Computed values

Formula  Space group  Method  Result
dizirconium silicide  I4/mcm  SevenNet-l3i5 (machine-learned potential)  volume of the conventional unit cell 234.1 Å³; number of formula units Z 4
rhombohedral AlBiO3  R3c  PET-OMat-S (machine-learned potential)  unit-cell volume (hexagonal axes) 341.8 Å³; number of atoms in the cell 30; volume per atom 11.39 Å³